Simulation summary

Calculations on F4 Fe3 O2 (space group No. 5) with r2SCAN+U yield a magnetisation of 0.11 T.
With r²SCAN, we obtain for Ga2 Rh4 Sc1 V1 (space group No. 123) a magnetisation of 0.20 T and a spin polarisation at Fermi level of 75 %.
Calculations on Fe1 Nb1 Pt4 (space group No. 12) with r²SCAN yield a magnetisation of 0.41 T and a spin polarisation at Fermi level of -17 %.
With r2SCAN+rVV10, we obtain for Rb2Cr2TiTe6 (space group C2/m) a magnetisation of 0.20 T and a spin polarisation at Fermi level of 93 %.
With r2SCAN+rVV10, we obtain for K2PaNpTe4 (space group P2/m) a magnetisation of 0.24 T and a spin polarisation at Fermi level of 100 %.
With r²SCAN, we obtain for Rh4IrCu (space group C2/m) a magnetisation of 0.22 T and a spin polarisation at Fermi level of -7 %.
Calculations on Co2 Fe4 Si1 Sn1 (space group No. 115) with r²SCAN yield a magnetisation of 1.45 T and a spin polarisation at Fermi level of -39 %.
Calculations on Sb2F13 (space group P-1) with r2SCAN+rVV10 yield a magnetisation of 0.056 T and a spin polarisation at Fermi level of -100 %.